formula  space group  theory  direct optical absorption coefficient α at λ = 589 nm [per μm]  η$_{max}$ of an ideal 0.5 μm thick solar cell (direct transitions only) [%]
half-Heusler LiCdAs  No. 216  r²SCAN shifted to the HSE06 gap  12  21.7